DFT results

When Be1 Bi1 Y1 (Cmcm, orthorhombic) is calculated with r²SCAN+rVV10, the unit cell volume is 293.3 Å³ and the number of atoms in the cell is 12.

We ran rVV10 on B1 Fe1 N2 (P$\bar{6}$m2, hexagonal) and found that its unit cell volume (4 atoms) is 44.94 Å³ and its volume per atom is 11.24 Å³.

When ZrNbN2 (R-3m) is calculated with r2SCAN, the unit cell volume (hexagonal axes, Z = 3) is 136.3 Å³.

We ran r2SCAN on Ta2NiAs (P21/m) and found that its unit cell volume is 121.3 Å³, its number of atoms in the cell is 8 and its volume per atom is 15.16 Å³.

We ran r2SCAN on ordered Si$_{1.5}$Ge$_{1.5}$N$_4$ (Pm, monoclinic) and found that its unit cell volume (14 atoms) is 158.6 Å³.

We ran r2SCAN on EuIn2Pb (P4/mmm) and found that its unit cell volume is 109.6 Å³ and its number of atoms in the cell is 4.

We ran r²SCAN+rVV10 on Rb9I7 (Immm) and found that its unit cell volume is 1752 Å³ and its number of atoms in the cell is 32.

When CsVOBr4 (C2) is calculated with mBEEF, the unit cell volume is 479.2 Å³, the number of atoms in the cell is 14 and the volume per atom is 34.23 Å³.

When Co4 Nb1 Ta1 (P6$_3$mc, hexagonal) is calculated with PBEsol, the unit cell volume is 146.7 Å³ and the number of formula units Z is 2.

When Ba1 Bi1 In2 Sb1 (P$\bar{3}$m1, trigonal) is calculated with r²SCAN+rVV10, the unit cell volume is 363.4 Å³ and the number of atoms in the cell is 10.

We ran MACE-MPA-0 (machine-learned potential) on cubic strontium zirconium oxide (Pm$\bar{3}$m, cubic) and found that its unit cell volume is 73.90 Å³ and its number of atoms in the cell is 5.

We ran LDA on rocksalt zinc(II) oxide (Fm$\bar{3}$m, cubic) and found that its unit cell volume (Z = 4) is 74.35 Å³.

We ran MACE-MPA-0 (machine-learned potential) on Fe1 Mo1 Ni2 (Pmmm, orthorhombic) and found that its unit cell volume (4 atoms) is 49.18 Å³.

We ran mBEEF on Ge1 Ti1 V1 (P4/nmm, tetragonal) and found that its unit cell volume is 88.13 Å³ and its number of atoms in the cell is 6.

When Sc2S3 (Fddd) is calculated with r²SCAN+rVV10, the unit cell volume (Z = 16) is 1684 Å³ and the volume per atom is 21.05 Å³.

We ran PET-OMat-S (machine-learned potential) on Hg2MgBe2Se3Te2 (Cm) and found that its unit cell volume (20 atoms) is 525.2 Å³.